DFT results

HSE06 + SOC gives CB electrons in tetragonal Ba2OSe in P4/nmm, No. 129 a Seebeck coefficient at 900 K (doping 1e+18 per cm³) of -549 μV/K, a Seebeck coefficient at 900 K (doping 1e+19 per cm³) of -353 μV/K and a Seebeck coefficient at 900 K (doping 1e+20 per cm³) of -168 μV/K. HSE06 predicts that In in place of Si at the interface of NiSi(212) on Si(001) (1.69×10¹⁴ per cm²) (remark: an idealized interface; the same calculation in r2SCAN failed its lab check) has an electron barrier of 0.72 eV and a hole barrier of 0.43 eV.